DFT results

Calculations on AuCuIn$_{2}$Te$_{4}$ in Fmm2 with r2SCAN yield a unit cell volume of 1017 Å³, a number of formula units Z of 4 and a volume per atom of 31.77 Å³. Calculations on CeCoIn5 in P4/mmm with revTPSS yield a unit cell volume of 153.4 Å³ and a number of formula units Z of 1. With PBE+D3(BJ), we obtain for AgCl$_{6}$K$_{2}$Lu in Fm-3m a cell volume of 1136 Å³, a number of formula units Z of 4 and a volume per atom of 28.40 Å³. Calculations on ordered TiTa$_{0.5}$Nb$_{0.5}$NiSi$_{5}$ in I4/mmm with PBEsol yield a cell volume (32 atoms) of 440.7 Å³. With r2SCAN, we obtain for Al$_{3}$Au$_{16}$Be$_{12}$Cd$_{2}$Cu$_{2}$Ir$_{10}$ in Cm a conventional cell volume (Z = 2) of 1235 Å³. Calculations on hematite (Fe$_{2}$O$_{3}$) with PBE yield a unit cell volume (hexagonal axes) of 305.2 Å³ and a number of atoms in the cell of 30. Calculations on B$_{6}$NbTa$_{2}$Ti$_{2}$ in Cmmm with r2SCAN yield a unit-cell volume (Z = 2) of 228.4 Å³ and a volume per atom of 10.38 Å³. With PET-OMat-S (machine-learned potential), we obtain for Mg2SiGeN4 in Pc a volume of the unit cell of 183.3 Å³ and a number of atoms in the cell of 16. With r2SCAN+rVV10, we obtain for layered Cs$_{3}$I$_{9}$Sb$_{2}$ a cell volume V of 631.0 Å³ and a number of atoms in the cell of 14. With MS2, we obtain for Zr2NbC2N in P-3m1 a unit cell volume of 72.43 Å³ and a number of atoms in the cell of 6. Calculations on AlBaGeZn$_{2}$ in Imm2 with PBEsol yield a volume of the unit cell of 210.8 Å³ and a number of atoms in the cell of 10. With PET-OMat-S (machine-learned potential), we obtain for CdHgSSe in Pmm2 a cell volume of 113.7 Å³, a number of formula units Z of 1 and a volume per atom of 28.42 Å³.